Computed values

At the HSE06 hybrid DFT level, gadolinium orthochromite (Pnma, #62) (remark: not the ground state) shows a magnetic moment of 10.0 μB per formula unit.
According to WC, NiPt3 (P4/nmm) (remark: another spin order may be lower) has a magnetic moment of 0.72 μB per formula unit.
According to PBE0, corundum-type Ti2O3 (R-3c) (remark: in its own antiferromagnetic order) has a net moment per formula unit of 0.00 μB.
According to HSE06 hybrid DFT, CdFeGe2O6 (C2/c, #15) (remark: another spin order may be lower) has a total spin moment of 4.0 μB per formula unit.
According to MS-PBEl, TiCo7 (P-6m2, #187) (remark: doubtful) has a net magnetic moment of 9.17 μB/formula unit.
According to PBE+U, Na2VGeO5 (P4/nmm, #129) (remark: other calculations of this phase find no net moment) has a total magnetic moment per formula unit of 1.00 μB.
According to r²SCAN+rVV10, Ba10Ga4O (I222, #23) has a magnetic moment per formula unit of 1.97 μB.
At the r²SCAN+rVV10 level, MgZnSe2 (P-4m2, #115) shows a total spin moment of 0.00 μB/formula unit.